Q: What does r²SCAN give for FeIr2Rh (I-4m2) (at 2 GPa)?
A: The electronic density of states near the Fermi level (within about 0.2 eV) is 0.700 states/eV per atom, the mean Fermi speed is 4.025 10⁵ m/s, the degree of spin polarisation around EF is 7.08 % and the maximum local spin moment is 3.246 Bohr magnetons.

Q: What does rev-vdW-DF2 give for Zr2N (P42/mnm)?
A: The electronic density of states near the Fermi level (within about 0.2 eV) is 0.516 states/eV per atom.

Task: estimate the HSE result for Co6PtNi (C2/m) (-2.4% uniaxial strain along [100]).
Answer: electronic density of states near the Fermi level (within about 0.2 eV) 0.343 states/eV per atom, degree of spin polarisation around EF -44.66 % and maximum local spin moment 2.133 Bohr magnetons

Task: estimate the HISS result for the HfTaNb(100) surface (No. 107) (5.0 Å film) (remark: doubtful).
Answer: electronic density of states near the Fermi level (within about 0.2 eV) 0.764 states/eV per atom

Task: estimate the LDA result for Ta5As2P3 (No. 187).
Answer: electronic density of states near the Fermi level (within about 0.2 eV) 0.145 states/eV per atom

Q: What does WC give for TaNbCu2Si4 (No. 99)?
A: The electronic density of states near the Fermi level (within about 0.2 eV) is 0.179 states/eV per atom.

Q: What does HSE give for the V2Mo3Cr4(10-10) surface (No. 164) (3.6 Å film)?
A: The electronic density of states near the Fermi level (within about 0.2 eV) is 0.763 states/eV per atom.

Q: What does r²SCAN give for Mn3N (No. 182) (-0.8% biaxial strain in the (10-10) plane) (remark: doubtful: the average over energy may be far from the value at the Fermi level itself, and can even change the other way)?
A: The electronic density of states near the Fermi level (within about 0.2 eV) is 0.362 states/eV per atom and the degree of spin polarisation around EF is 11.79 %.

Task: estimate the r²SCAN+D3(BJ)+SOC result for BaLi2AgZn (I4mm).
Answer: electronic density of states near the Fermi level (within about 0.2 eV) 0.498 states/eV per atom

Task: estimate the TPSS result for BaSbAs (No. 11) (+1% uniaxial strain along [001]) (remark: doubtful).
Answer: electronic density of states near the Fermi level (within about 0.2 eV) 0.318 states/eV per atom

Task: estimate the GGA-PBEsol result for MnPt5 (Cmmm) (-1% biaxial strain in the (010) plane).
Answer: electronic density of states near the Fermi level (within about 0.2 eV) 1.055 states/eV per atom, degree of spin polarisation around EF 22.39 %, maximum local spin moment 3.721 Bohr magnetons, strain-induced change in total energy 3.179 meV/atom and average in-plane normal stress (+ tensile, − compressive) -3.490 GPa

Task: estimate the optB88-vdW result for BaAgCuSb2 (No. 129).
Answer: electronic density of states near the Fermi level (within about 0.2 eV) 0.377 states/eV per atom